First-principles data

At the r2SCAN level, Bi3Li2NaS6 [C2/m, monoclinic] shows a conventional cell volume (Z = 2) of 536.9 Å³. According to PBEsol, GePd4Si3 [P21, monoclinic] has a conventional cell volume of 237.8 Å³ and a number of atoms in the cell of 16. At the r2SCAN+rVV10 level, TaTe4 [P4/mcc, tetragonal] shows a conventional cell volume (Z = 2) of 294.4 Å³. At the AM05 level, HfZr2 [P6/mmm] shows a conventional cell volume of 65.49 Å³ and a number of atoms in the cell of 3. At the r2SCAN level, ScHf4N5 [C2/m] shows a conventional cell volume (Z = 2) of 230.4 Å³. At the LDA level, Co3Ge [Pm-3m, cubic] (remark: doubtful) shows a conventional cell volume of 41.97 Å³ and a number of formula units Z of 1. According to r2SCAN, Ni2Sc2Zn [P4/m, tetragonal] has a conventional cell volume (Z = 2) of 157.5 Å³. At the r2SCAN level, RbTe [Pbam] shows a conventional cell volume (8 atoms) of 322.2 Å³. At the r2SCAN level, BeAuScS3 [P3m1] shows a conventional cell volume (Z = 2) of 233.6 Å³. According to MACE-MPA-0 (machine-learned potential), FeIn2NiSm [I-4m2, tetragonal] (remark: doubtful: it relaxed to a cell whose proportions differ from the given one's by over 8%) has a conventional cell volume of 208.7 Å³ and a number of formula units Z of 2. At the PBE level, TiMnCuP [I41/amd] shows a conventional cell volume (Z = 8) of 420.5 Å³. According to rev-vdW-DF2, BrCdPSr [R3m, rhombohedral] has a conventional cell volume (hexagonal axes, 12 atoms) of 341.1 Å³. According to PBE, F7Gd2Rb [Aem2, orthorhombic] has a conventional cell volume of 604.0 Å³, a number of formula units Z of 4 and a volume per atom of 15.10 Å³. At the BEEF-vdW level, CdHgSe2 [Cm, monoclinic] shows a conventional cell volume of 500.1 Å³, a number of formula units Z of 4 and a volume per atom of 31.26 Å³. At the r2SCAN level, AgCaMgSr [Cm, monoclinic] shows a conventional cell volume of 1034 Å³, a number of atoms in the cell of 32 and a volume per atom of 32.30 Å³. At the r2SCAN level, AgF6FeK [C2, monoclinic] shows a conventional cell volume (18 atoms) of 300.0 Å³. According to r2SCAN, FeMn5O8 [I-4m2, tetragonal] has a conventional cell volume of 306.0 Å³ and a number of formula units Z of 2. At the LDA level, Cd6S3Se2Te [P3m1, trigonal] shows a conventional cell volume of 322.5 Å³ and a number of formula units Z of 1. At the HSE06 level, Cd5S3Te3Zn [Cm, monoclinic] shows a conventional cell volume (24 atoms) of 695.6 Å³. At the r2SCAN level, Cu3Ge [Pm-3m, cubic] shows a conventional cell volume (4 atoms) of 49.52 Å³. According to r2SCAN, Mn2Te4V [C2/m, monoclinic] has a conventional cell volume of 356.9 Å³ and a number of formula units Z of 2. At the r2SCAN level, AlCoGe [P4/nmm, tetragonal] shows a conventional cell volume (Z = 2) of 84.39 Å³. At the PBEsol level, CsVI3 [P63/mmc] (remark: not the ground state) shows a conventional cell volume (10 atoms) of 374.5 Å³ and a volume per atom of 37.45 Å³. At the SevenNet-l3i5 (machine-learned potential) level, Ge3N8Si3 [P-6, hexagonal] shows a conventional cell volume of 162.5 Å³ and a number of formula units Z of 1. According to r2SCAN+rVV10, GaN2Y [P3m1, trigonal] has a conventional cell volume (4 atoms) of 58.98 Å³ and a volume per atom of 14.75 Å³. At the r2SCAN level, Nb2Si [I4/mcm, tetragonal] shows a conventional cell volume of 195.5 Å³, a number of atoms in the cell of 12 and a volume per atom of 16.29 Å³. According to r2SCAN, Fe2GeSn [P-3m1, trigonal] has a conventional cell volume of 1389 Å³ and a number of atoms in the cell of 72. According to r2SCAN, Al2Au4YZn [R-3m, rhombohedral] has a conventional cell volume (hexagonal axes) of 436.8 Å³ and a number of atoms in the cell of 24. At the PBE level, As2Co3Cr3Si [P-62m, hexagonal] shows a conventional cell volume (9 atoms) of 113.6 Å³ and a volume per atom of 12.62 Å³. According to r2SCAN+rVV10, BiSc2 [P4/nmm, tetragonal] has a conventional cell volume of 145.5 Å³ and a number of formula units Z of 2. According to r2SCAN+D3(BJ), BrY [P-3m1, trigonal] has a conventional cell volume of 122.3 Å³ and a number of formula units Z of 2. At the SCAN level, Bi2Ca5O2 [P4/mmm, tetragonal] shows a conventional cell volume of 215.5 Å³, a number of formula units Z of 1 and a volume per atom of 23.95 Å³.